Simulation summary

Compound, Space group, System, Method, Remark, Result
Cu₂O₃, #43, missing Cu atom, DFT-HSE06, further charges may be stable, transition level above valence band (+2/+1) 0.51 eV; transition level below conduction band (+2/+1) 1.03 eV
Nb₂MoO₈, #1, "missing Nb atom, crystallographic site 1a located at 0.37, 0.13, 0.26", DFT-HSE06, further charges may be stable, transition level above valence band (+1/0) 1.44 eV; transition level below conduction band (+1/0) 1.85 eV; transition level above valence band (0/-1) 1.77 eV; transition level below conduction band (0/-1) 1.52 eV; transition level above valence band (-1/-5) 2.46 eV; transition level below conduction band (-1/-5) 0.84 eV
monoclinic Ga2S3, Cc, "Ga on S's site, site 4a at 0.2 0.09 0.63", DFT-HSE06, further charges may be stable, transition level above valence band (+3/+1) 0.61 eV; transition level below conduction band (+3/+1) 2.34 eV; transition level above valence band (+1/0) 1.75 eV; transition level below conduction band (+1/0) 1.19 eV; transition level above valence band (0/-1) 2.04 eV; transition level below conduction band (0/-1) 0.91 eV
Mg3CdTe4, P-43m, Te vacancy, DD-RSH-CAM, -, transition level above valence band (+2/0) 1.82 eV; transition level below conduction band (+2/0) 1.52 eV; transition level above valence band (0/-1) 2.92 eV; transition level below conduction band (0/-1) 0.41 eV; transition level above valence band (-1/-2) 3.16 eV; transition level below conduction band (-1/-2) 0.18 eV
P₂O₅, #43, "substitutional N on the O site, crystallographic site 16b, atomic coordinates (0.07, 0.36, 0.47)", DFT-HSE06, -, transition level above valence band (0/-1) 2.50 eV; transition level below conduction band (0/-1) 5.12 eV
zinc blende Si₀.₅Ge₀.₅, -, "missing Ge atom paired with an interstitial H atom, ordered arrangement of the alloy atoms", DFT-r2SCAN, v_Ge–H_i(0) can rearrange into a lower defect; v_Ge–H_i(-1) can rearrange into a lower defect, transition level above valence band (0/-1) 0.30 eV
wurtzite GaN, P63mc, Fe on Ga's site next to Ge on Ga's site, DFT-HSE06, -, transition level above valence band (+1/0) 2.22 eV; transition level below conduction band (+1/0) 0.98 eV
BaMgO₂, #129, native O interstitial, r2SCAN with HSE06 band edges, further charges may be stable, transition level above valence band (0/-1) 2.45 eV; transition level below conduction band (0/-1) 1.73 eV; transition level above valence band (-1/-2) 2.67 eV; transition level below conduction band (-1/-2) 1.51 eV